Calculated properties

| Compound | Symmetry | System | Functional | (+/0) charge transition level above the VBM [eV] | (+/0) charge transition level below the CBM [eV] |
|---|---|---|---|---|---|
| CuPt-ordered In2AsP | R3m | O incorporated on the As sublattice (O(As)) | r2SCAN+rVV10 with HSE06 band edges | 0.82 | 0.01 |